Calculated properties

[r2SCAN meta-GGA] purple plague (AuAl2) in Fm-3m, no. 225, (1 1 0) surface plane, AuAl2-terminated, with AuAl2 beneath: mean of the two principal surface stresses (tension positive) = 0.7 N/m
[r2SCAN meta-GGA] (10-14) rhombohedral SrZrN2 surface in R-3m, no. 166, N-terminated, with SrZr beneath: mean of the two principal surface stresses (tension positive) = 2.1 N/m
[r2SCAN meta-GGA] (0001) hexagonal perovskite Ba5Nb4O15 surface, Ba-terminated, with 3 O beneath: mean of the two principal surface stresses (tension positive) = 0.0 N/m
[r2SCAN meta-GGA] antifluorite Li2Se in Fm-3m, (110) surface, ending in half a plane of Li2Se over Li2Se: mean of the two principal surface stresses (tension positive) = 0.1 N/m
[r2SCAN meta-GGA] (2 1 0) tetragonal Ru4Al3B2 surface in P4/mmm, no. 123, terminated by half a plane of Al, with Ru beneath: mean of the two principal surface stresses (tension positive) = 1.9 N/m
[r2SCAN meta-GGA] YIrO5 in C2/c, (001) surface, ending in half a plane of YO over O: mean of the two principal surface stresses (tension positive) = 0.9 N/m
[r2SCAN+rVV10] (10-11) NiAs-type ScTe surface, terminated by half a plane of Sc, with Te beneath: mean of the two principal surface stresses (tension positive) = 0.2 N/m
[r2SCAN+rVV10] (0001) trigonal BaCa2P2 surface in P-3m1, no. 164, Ca-terminated, with P beneath: mean of the two principal surface stresses (tension positive) = 1.4 N/m
[r2SCAN meta-GGA] La3CrN5 in I4/mcm, (112) surface, ending in half a plane of La over N: mean of the two principal surface stresses (tension positive) = -0.6 N/m